Simulation summary

| Compound | Space group | Method | Result |
|---|---|---|---|
| Cu3Au8Ga2 | P2/m | r²SCAN | resistivity–mean free path product along the worst axis 13.2 ×10⁻¹⁶ Ω m² |
| hexagonal Ti6PtTe2 | P-62m | r²SCAN | resistivity–mean free path product along the worst axis 60.4 ×10⁻¹⁶ Ω m² |
| hexagonal TiMn6Si6 | P6/mmm | r²SCAN | resistivity–mean free path product along the worst axis 42.7 ×10⁻¹⁶ Ω m² |
| orthorhombic TiCoSi | Pnma | r²SCAN | resistivity–mean free path product along the worst axis 37.2 ×10⁻¹⁶ Ω m²; degree of spin polarization of the current -12 % |
| Ca2Pt7 | R-3m | r²SCAN | resistivity–mean free path product along the worst axis 26.9 ×10⁻¹⁶ Ω m² |
| hexagonal Pd5Al | P-62m | r²SCAN | resistivity–mean free path product along the worst axis 15.2 ×10⁻¹⁶ Ω m² |
| tetragonal Sr2Ir4GaSn3 | P-4m2 | r²SCAN | resistivity–mean free path product along the worst axis 35.9 ×10⁻¹⁶ Ω m² |
| tetragonal TiVGa2 | P4/mmm | r²SCAN | resistivity–mean free path product along the worst axis 16.6 ×10⁻¹⁶ Ω m² |
| orthorhombic YFe2GeC | Cmcm | r²SCAN | resistivity–mean free path product along the worst axis 50.9 ×10⁻¹⁶ Ω m² |
| Cu3AlSe4 | I-42m | r²SCAN | resistivity–mean free path product along the worst axis 18.2 ×10⁻¹⁶ Ω m² |
| orthorhombic Ca8Si11 | Imm2 | r²SCAN | resistivity–mean free path product along the worst axis 89.8 ×10⁻¹⁶ Ω m² |
| Th2Au | I4/mcm | r²SCAN | resistivity–mean free path product along the worst axis 14.7 ×10⁻¹⁶ Ω m² |